Computed values

PBEsol run on rhombohedral ordered Mg0.5Zn0.5Se [R-3m], sheared by +2.25% between the [11-20] and [0001] axes finished: lowest optical phonon at the zone centre (negative if imaginary) = 55.21 cm⁻¹
revTPSS run on tetragonal NbLaO4 [P-4m2] (remark: doubtful) finished: electron effective mass = 0.67 m_e
PET-MAD-S 1.6 (machine-learned potential) run on PtCu [C2/m] finished: volume = 13.6 Å³/atom
r2SCAN+rVV10 run on orthorhombic CuCl [Pnnm] finished: energy above competing phases = 65 meV/atom
r2SCAN+rVV10 run on monoclinic Ta3CsTe3 [P2_1/m] finished: energy above competing phases = 10 meV/atom, states at Fermi level = 0.51 per eV per atom
r2SCAN+rVV10 run on rhombohedral GdO2H [R-3m] finished: density = 6.60 g/cm³, energy above competing phases = 33 meV/atom, cohesive energy = 5.88 eV/atom
PBEsol+DMFT at 600 K with U = 5.6 eV, J = 0.76 eV and a fixed double counting run on Ti2Fe3Si [P63/mmc], u: 5.6, j: 0.76, double counting: fixed, kelvin: 600 finished: magnetic ions' share of the states at the poorer edge of the gap by DMFT, taken as 0 if there is no gap or a wide band sets it = 0.0 %
r²SCAN run on FeTiTe2 [P-3m1] finished: density = 6.64 g/cm³, cohesive energy = 3.86 eV/atom, states at Fermi level = 0.434 per eV per atom
MACE-MPA-0 (machine-learned potential) run on anatase-type SnO2 finished: energy relative to the rutile structure = 74.41 meV/atom
r²SCAN run on monoclinic PdLaKO3 [C2/m] finished: density = 5.74 g/cm³, energy above competing phases = -15 meV/atom, cohesive energy = 5.08 eV/atom
r2SCAN+U run on tetragonal NiAc2O4 [I4/mmm] finished: largest atomic moment = 1.61 μB, magnetisation = 0.00 T, lead of parallel spins over the best other order = -124 meV per magnetic atom
r2SCAN+rVV10 run on 4H-SnS2 finished: volume = 23.1 Å³/atom